DFT results

* Pt3Ni2 (space group C2/m): DFT-r2SCAN average Pt-site bond length (12 nearest neighbors) 2.688 angstrom